When CdAu2Al (space group P4/mmm) is calculated with PBEsol, the lowest optical phonon at the zone centre (negative if imaginary) is 52.57 cm⁻¹, the resistivity from phonons at 300 K (in the basal plane) is 10.36 μΩ cm, the resistivity from phonons at 300 K (along c) is 11.05 μΩ cm, the electron-phonon coupling constant λ is 0.514 and the electrons' mean free path at 300 K is 11.73 nm.